Task: estimate the r2SCAN + SOC result for Mo3S4Se4W (space group P3m1, no. 156).
Answer: r2SCAN gap with the coupling 0.42 eV